r2SCAN+U run on MgFeGe2O6 (space group C2/c), at 300 K finished: frequency ω at which the normalized cumulative κ_L of 100 nm grains reaches 50% = 93 cm⁻¹, frequency ω at which the normalized cumulative κ_L of 100 nm grains reaches 90% = 240 cm⁻¹
r2SCAN meta-GGA run on AgGa5S8 (space group P-42m), at 600 K finished: frequency ω at which the normalized cumulative κ_L of 100 nm grains reaches 50% = 77 cm⁻¹, frequency ω at which the normalized cumulative κ_L of 100 nm grains reaches 90% = 130 cm⁻¹
r2SCAN meta-GGA run on NiAl₂S₄ (nickel aluminum sulfide) (space group P4₁22, #91), temp. 600 K finished: frequency ω at which the normalized cumulative κ_L of 100 nm grains reaches 50% = 82 cm⁻¹, frequency ω at which the normalized cumulative κ_L of 100 nm grains reaches 90% = 184 cm⁻¹
r2SCAN meta-GGA run on I₆O₁₈Rb₂Sn (space group R3̄, #148), temp. 300 K finished: frequency ω at which the normalized cumulative κ_L of 100 nm grains reaches 50% = 39 cm⁻¹, frequency ω at which the normalized cumulative κ_L of 100 nm grains reaches 90% = 181 cm⁻¹
r2SCAN meta-GGA run on Cu₂Na₂O₆Te (space group C2/m, #12), temp. 600 K finished: frequency ω at which the normalized cumulative κ_L of 100 nm grains reaches 50% = 84 cm⁻¹, frequency ω at which the normalized cumulative κ_L of 100 nm grains reaches 90% = 253 cm⁻¹
r2SCAN+rVV10 run on BiOPSr₄ (space group I4mm, #107), temp. 300 K finished: frequency ω at which the normalized cumulative κ_L of 100 nm grains reaches 50% = 63 cm⁻¹, frequency ω at which the normalized cumulative κ_L of 100 nm grains reaches 90% = 312 cm⁻¹
r2SCAN meta-GGA run on Ag₃NO₃Se (space group R3c, #161), temp. 300 K finished: frequency ω at which the normalized cumulative κ_L of 100 nm grains reaches 50% = 39 cm⁻¹, frequency ω at which the normalized cumulative κ_L of 100 nm grains reaches 90% = 209 cm⁻¹
r2SCAN+U run on ErMn₂O₅ (erbium manganese oxide) (space group Pbam, #55), temp. 600 K finished: frequency ω at which the normalized cumulative κ_L of 100 nm grains reaches 50% = 77 cm⁻¹, frequency ω at which the normalized cumulative κ_L of 100 nm grains reaches 90% = 312 cm⁻¹
r2SCAN meta-GGA run on Na2CaP4O12 (space group P4/nbm), at 600 K finished: frequency ω at which the normalized cumulative κ_L of 100 nm grains reaches 50% = 110 cm⁻¹, frequency ω at which the normalized cumulative κ_L of 100 nm grains reaches 90% = 553 cm⁻¹
r2SCAN+rVV10 run on Sr3US6 (space group R-3c), at 300 K finished: frequency ω at which the normalized cumulative κ_L of 100 nm grains reaches 50% = 48 cm⁻¹, frequency ω at which the normalized cumulative κ_L of 100 nm grains reaches 90% = 290 cm⁻¹
r2SCAN meta-GGA run on B₂Na₂O₁₀TeTm₂ (space group P2₁/c, #14), temp. 300 K finished: frequency ω at which the normalized cumulative κ_L of 100 nm grains reaches 50% = 66 cm⁻¹, frequency ω at which the normalized cumulative κ_L of 100 nm grains reaches 90% = 185 cm⁻¹
r2SCAN meta-GGA run on RbTmO₂ (rubidium thulium oxide) (space group R3̄m, #166), temp. 600 K finished: frequency ω at which the normalized cumulative κ_L of 100 nm grains reaches 50% = 92 cm⁻¹, frequency ω at which the normalized cumulative κ_L of 100 nm grains reaches 90% = 177 cm⁻¹